Computed values

crystal, symmetry, functional, remark, result
Cu2CN2, "I4/mmm, No. 139", r²SCAN, -, density ρ 4.56 g/cm³; cohesive energy per atom 4.62 eV per atom
amorphous Ge3Sb2Te6, -, r2SCAN+rVV10, a learned potential made the glass, density ρ 5.63 g/cm³
Co2Si3P, Pn-3m, r²SCAN, -, density ρ 5.22 g/cm³; cohesive energy per atom 4.82 eV per atom; DOS at the Fermi level 0.245 per eV per atom
AgZn2O(BO3), P21/c, r²SCAN, -, density ρ 4.72 g/cm³; E_hull (compound itself excluded from the hull) 78 meV atom⁻¹; cohesive energy per atom 4.52 eV per atom